Calculated properties

[MACE-MPA-0 (machine-learned potential)] Cu3Au-type La3In: unit cell volume (4 atoms) = 130.8 Å³, volume per atom = 32.69 Å³
[SevenNet-l3i5 (machine-learned potential)] Sn2Ta2O7 (#12): unit cell volume = 308.2 Å³, number of atoms in the cell = 22
[PET-OMat-S (machine-learned potential)] Heusler TiFe2Sn: unit cell volume = 220.8 Å³, number of atoms in the cell = 16
[r2SCAN] Li4Ba3Si2N6 (#12): unit cell volume = 402.3 Å³, number of atoms in the cell = 30
[MACE-MPA-0 (machine-learned potential)] Li2SO (#186): unit cell volume = 100.5 Å³, number of formula units Z = 2
[r2SCAN] Hf2S3 (#12): unit cell volume = 395.4 Å³, number of atoms in the cell = 20
[r²SCAN+U] CsLiUI6 (#163): unit cell volume = 917.3 Å³, number of atoms in the cell = 18
[HSE06+D3(BJ)] SbN (#12): unit cell volume (Z = 4) = 235.3 Å³, volume per atom = 29.41 Å³
[vdW-DF-cx] Pb4Sb2S5Te2 (R-3m): unit cell volume (hexagonal axes) = 1087 Å³, number of formula units Z = 3
[r2SCAN] ordered MgSiAs0.5P1.5 (#5): unit cell volume = 343.2 Å³, number of atoms in the cell = 16
[MACE-MPA-0 (machine-learned potential)] Sc6FeZn5 (#71): unit cell volume (Z = 2) = 433.9 Å³, volume per atom = 18.08 Å³
[TPSS] ordered Mo0.375W0.625N (#12): unit cell volume (32 atoms) = 323.0 Å³
[PET-OMat-S (machine-learned potential)] FeRu3Cu2Al6 (#107): unit cell volume = 317.3 Å³, number of formula units Z = 2
[r2SCAN] BaPbCu4O6 (#12): unit cell volume = 343.2 Å³, number of atoms in the cell = 24
[r2SCAN] ordered Ba0.5Ca0.5SnSb2 (#124): unit cell volume = 507.5 Å³, number of atoms in the cell = 16
[r2SCAN] Ba3Pd2ZnP3 (#189): unit cell volume = 220.1 Å³, number of atoms in the cell = 9